La₃Ag₄Sn₄ in Immm, (121) facet
functional: r2SCAN meta-GGA
adsorption energy of whole NH3 in r2SCAN: -1.01 eV

film of F4̄3m zinc telluride (110) on I4̄2d copper indium telluride (110)
functional: HSE06 hybrid DFT
remark: this method missed its lab check
conduction offset (film less substrate): 0.78 eV

rhombohedral Al₄C₃ in R3̄m
functional: r²SCAN+rVV10
hole mass (harmonic mean over directions): 0.750 m_e

HfW₂O₈ in P2₁3, hydrogen interstitial, at the chemical potential limit most favorable to the defect
functional: r²SCAN with HSE06 band edges
formation energy with Fermi level in mid gap: 0.09 eV

Ca₂PdIn₃ in Pmm2
functional: r2SCAN meta-GGA
interband ε2 (3 eV): 9.1
interband ε2 (5 eV): 4.5

BaAg2BiF8 in Pmn21
functional: r2SCAN meta-GGA
volume: 16.1 Å³ per atom

Ca₄Bi₂O in I4/mmm
functional: r²SCAN+rVV10
shear modulus: 34.8 GPa
Young's modulus: 85.1 GPa
Poisson ratio: 0.22
density: 5.40 g/cm³
hydrostatic bulk modulus: 51.1 GPa
universal anisotropy index: 0.19

La₂Pd₁₂As₇ in P3̄
functional: r2SCAN meta-GGA
field gradient Vzz (La): -0.24 ×10²¹ V/m²
field gradient's asymmetry (La): 0.00
quadrupole coupling size (La): 1.19 MHz
highest NQR line (La): 0.256 MHz

Nb₂CrFe in Fm3̄m
functional: r²SCAN with spin–orbit coupling
orbital moments (spins along c, Cr): -0.004 μB
orbital moments (spins along a, Cr): -0.006 μB

BaB₂HfO₆ in R3̄, under uniaxial strain of +1% in the [112̄0] direction
functional: HSE06 hybrid DFT
theoretical band gap: 6.61 eV

DySnF₇ in P2₁
functional: r2SCAN meta-GGA
remark: 4f levels left out
energy above hull: 8 meV/atom
density: 5.16 g/cm³
formation energy with spin-orbit coupling: -3.524 eV/atom

Zn2Ga2O5 in R3m
functional: HSE06 hybrid DFT
theoretical band gap: 3.00 eV

Fe₂Ni₆Cu in C2/m
functional: r2SCAN meta-GGA
mean Bader charge (Fe): 0.49 e
mean Bader charge (Ni): -0.15 e
mean Bader charge (Cu): -0.09 e

Y₃Ag₃In₈ in Immm
functional: r2SCAN meta-GGA
resistivity times mean free path along worst axis: 33.8 ×10⁻¹⁶ Ω m²

Hf₂Ta₃Nb₂C₇ in R3̄m, zirconium-on-tantalum substitution (site 1 of 2), dopant: Zr, 16.7%
functional: DFT (PBEsol)
density of states within about 0.4 eV of the Fermi level: 0.286 states/eV per atom

CsUCuSe₃ in Cmcm, (100) plane strained biaxially by +1.5%
functional: DFT (PBEsol)
density of states within about 0.4 eV of the Fermi level: 1.008 states/eV per atom
spin polarisation near the Fermi level: 98.55 %
largest spin moment on one atom: 1.901 μB
energy relative to the unstrained cell: 2.896 meV/atom
mean in-plane stress, positive in tension: 1.108 GPa